crystal; space group; method; result
In4GaPSb4; R3m; PBEsol; "cell volume (hexagonal axes) 944.5 Å³; number of atoms in the cell 30"
Sc3GaSe3S3; R3; PBEsol; volume of the conventional unit cell (hexagonal axes, Z = 3) 645.1 Å³
Cs2SnGeCl6; P4/mmm; MACE-MPA-0 (machine-learned potential); "unit-cell volume 332.5 Å³; number of formula units Z 1"
LaNiGe; P-6m2; PET-OMat-S (machine-learned potential); "unit cell volume 63.94 Å³; number of formula units Z 1"
CdSnMgO3; P4mm; PBE+D3(BJ); "unit cell volume 169.5 Å³; number of formula units Z 2"
Ti; Fm-3m; MEAM (force field); "unit-cell volume 70.60 Å³; number of atoms in the cell 4; volume per atom 17.65 Å³"
HfO2; Pmn2_1; HSE06; "conventional cell volume 65.69 Å³; number of formula units Z 2; volume per atom 10.95 Å³"
CuGePS; R3m; PET-OMAD-S (machine-learned potential); cell volume V (hexagonal axes, Z = 3) 221.3 Å³